{"formula": "Ag4Au3In", "sg": "Immm", "xc": "DFT-r2SCAN", "field gradient Vzz (In) [×10²¹ V/m²]": -1.35, "field gradient's asymmetry (In)": 0.56, "quadrupole coupling size (In) [MHz]": 25.2, "highest NQR line (In) [MHz]": 4.09}
{"formula": "In2N6Sc3Y", "sg": "P2/m, no. 10", "xc": "DFT-PBEsol", "lowest optical phonon at the zone centre (negative if imaginary) [cm⁻¹]": 112.5}
{"formula": "Mo2Ti3Hf2N7", "sg": "R3m", "xc": "r2SCAN+rVV10", "volume [Å³/atom]": 10}
{"formula": "BiInO8Ta2", "sg": "P-1, no. 2", "case": "biaxially strained by -0.8% in the (001) plane", "xc": "DFT-r2SCAN", "remark": "without LO-TO splitting", "highest zone-center phonon [cm-1]": 871}